DFT results

DFT (PBEsol) gives Cu<sub>4</sub>In<sub>3</sub>Sn<sub>3</sub> (P3m1) a volume per atom of 19.7 Å^3/atom.
r2SCAN+SOC gives electrons in the conduction band of MgZnTeSe (R3m) a maximum PF/τ at 300 K of 5.9 ×10¹⁰ W/(m K² s), a maximum PF/τ at 600 K of 22 ×10¹⁰ W/(m K² s) and a maximum PF/τ at 900 K of 49 ×10¹⁰ W/(m K² s).
r2SCAN+rVV10 gives V<sub>2</sub>Se<sub>3</sub>S (Pm) an electron occupation of the 3d subshell per vanadium atom of 3.8, an occupied V 3d band center relative to the Fermi level of -2.41 eV, an electron occupation of the 4p subshell per selenium atom of 4.4, an occupied Se 4p band center relative to the Fermi level of -3.00 eV, an electron occupation of the 3p subshell per sulfur atom of 4.5 and an occupied S 3p band center relative to the Fermi level of -3.67 eV.
r2SCAN meta-GGA predicts that AgCu<sub>3</sub>S<sub>3</sub> (R-3) has a volume per atom of 17.1 Å^3/atom.
HSE06 hybrid DFT gives C<sub>2</sub>H<sub>8</sub>Cl<sub>2</sub>N<sub>4</sub>O<sub>2</sub>Zn (P-1) a computed bandgap of 6.45 eV.
HSE06 hybrid DFT gives KAlWO5 (C2/c) a computed bandgap of 4.02 eV.
r2SCAN meta-GGA predicts that MgAs<sub>2</sub>O<sub>6</sub> (P6<sub>3</sub>/mcm) (T = 300 K) has a lattice contribution to the thermal conductivity of 15 W/(m K), a lattice contribution to thermal conductivity in the isotopically pure limit of 15 W/(m K), a lattice contribution to the thermal conductivity with 100 nm grains of 11 W/(m K), a phonon thermal diffusivity D<sub>ph</sub> of 5.6 mm²/s, an isochoric heat capacity per unit volume of 2.73 MJ/(m³ K) and a heat-capacity-weighted phonon–phonon linewidth in per cent of frequency of 1.9.
r2SCAN+SOC gives K<sub>3</sub>Zr(SO<sub>4</sub>)F<sub>5</sub>·H<sub>2</sub>O (P2<sub>1</sub>/c) a r2SCAN band gap with spin-orbit coupling of 5.98 eV.
r2SCAN meta-GGA gives Ti<sub>2</sub>V<sub>2</sub>Al<sub>3</sub> (Cmmm) a CIELAB lightness of 80, an a* value of 1, a CIE 1976 b* coordinate of 5 and a C*<sub>ab</sub> of 5.
GFN1-xTB (tight binding) gives VTi<sub>2</sub>SiC<sub>4</sub> (P3m1) (under uniaxial strain of -1.5% in the [11-20] direction) a volume per atom of 11.2 Å^3/atom.
r2SCAN+rVV10 gives HfZrS<sub>6</sub> (Pm) an elastic stiffness constant C<sub>44</sub> of 20.4 GPa, an elastic stiffness constant C<sub>55</sub> of 11.3 GPa, an elastic stiffness constant C<sub>66</sub> of 35.1 GPa, an elastic stiffness constant C<sub>15</sub> of -0.2 GPa, an elastic stiffness constant C<sub>25</sub> of 0.6 GPa and an elastic stiffness constant C<sub>35</sub> of 1.7 GPa.
r2SCAN meta-GGA gives NaSr<sub>3</sub>RhO<sub>6</sub> (R-3c) a density of states at the Fermi level of 0.19 per eV per atom.